First-principles data

Li2HgBr4 [Aem2] by r²SCAN → cell volume V (Z = 4) 820.1 Å³
CsHgSb [P4/nmm] by optB86b-vdW → unit-cell volume 221.7 Å³, number of formula units Z 2
rock-salt cadmium telluride by GGA-PBEsol → unit cell volume (8 atoms) 214.4 Å³
CdHg2SeTe2 [P3m1] by r²SCAN → unit-cell volume (Z = 1) 199.7 Å³, volume per atom 33.28 Å³
NaCmNb4O12 [I4/mmm, no. 139] by r²SCAN → unit cell volume (36 atoms) 484.6 Å³
In2ScAlO6 [P4/mmm, no. 123] by MACE-MPA-0 (machine-learned potential) → conventional cell volume (Z = 1) 119.3 Å³, volume per atom 11.93 Å³
La8Te3S9 [C2] by HSE → conventional cell volume 1337 Å³, number of formula units Z 2
ordered Cd0.25Hg0.75Te [P-4m2, no. 115] by GGA-PBEsol → cell volume (8 atoms) 276.2 Å³
CsKH2F4 [I422] by PET-OMat-S+D3(BJ) (machine-learned potential) → unit cell volume (16 atoms) 264.8 Å³, volume per atom 16.55 Å³
Ba4Ga [I4/m] by PET-MAD-S 1.6 (machine-learned potential) → conventional cell volume 499.9 Å³, number of formula units Z 2, volume per atom 49.99 Å³
MgNiN [P4/mmm, no. 123] by vdW-DF3-opt1 → cell volume V 34.20 Å³, number of atoms in the cell 3
HgZnSeTe [R3m, no. 160] by PET-MAD-S 1.6 (machine-learned potential) → conventional cell volume (hexagonal axes) 346.9 Å³, number of atoms in the cell 12
PtSi2As2 [P21/c, no. 14] by r²SCAN+rVV10 → unit-cell volume (Z = 2) 182.5 Å³, volume per atom 18.25 Å³
CoPdPt [P3m1, no. 156] by GGA-PBE → unit-cell volume 42.61 Å³, number of atoms in the cell 3
Y2B2O4SeS [Cm, no. 8] by optB88-vdW → unit-cell volume (20 atoms) 377.3 Å³
LaAgIn5 [P4/mmm, no. 123] by SevenNet-0 (machine-learned potential) → unit-cell volume (Z = 1) 184.1 Å³
GaBN2 [Aem2, no. 39] by r²SCAN+rVV10 → cell volume (Z = 4) 170.4 Å³
RhCo3Ni2 [P3m1, no. 156] by r²SCAN → cell volume V (Z = 1) 68.05 Å³, volume per atom 11.34 Å³
Cs2AuInBr6 [Pmn21, no. 31] by MACE-MPA-0 (machine-learned potential) → unit cell volume 752.4 Å³, number of formula units Z 2
trigonal Te [P3121] by r²SCAN+D3(BJ)-ATM → unit cell volume (3 atoms) 104.1 Å³
MnFeNi2 [P4/mmm] by GGA-PBE → unit-cell volume (Z = 1) 45.66 Å³
BaPO3 [Fm-3m, no. 225] by vdW-DF2 → volume of the conventional unit cell (Z = 8) 522.9 Å³
W3C2 [R-3c, no. 167] by GGA-PBEsol → cell volume V (hexagonal axes) 346.8 Å³, number of formula units Z 6
GaInN2 [P-4m2, no. 115] by GGA-PBE → unit cell volume 55.86 Å³, number of formula units Z 1, volume per atom 13.96 Å³
Hf6Bi2P [P-62m] by r²SCAN → volume of the unit cell 190.7 Å³, number of formula units Z 1
Nb3W [Fm-3m] by r²SCAN → volume of the conventional unit cell (Z = 4) 277.6 Å³
Sn3Se4 [P21/c, no. 14] by rVV10 → cell volume V (Z = 2) 392.8 Å³
Heusler Co2TiAl by AM05 → unit cell volume 190.9 Å³, number of atoms in the cell 16, volume per atom 11.93 Å³
MgGe2 [P42/mnm, no. 136] by r²SCAN+rVV10 → cell volume (Z = 2) 150.5 Å³
BaMg3In2 [P6/mmm, no. 191] by r²SCAN → unit cell volume 172.3 Å³, number of atoms in the cell 6
Na2SrSe2 [P-3m1, no. 164] by GGA-PBEsol → unit-cell volume 135.8 Å³, number of formula units Z 1, volume per atom 27.15 Å³
Ti2CuIn [P4/mmm, no. 123] by HSE12s → cell volume V (4 atoms) 67.57 Å³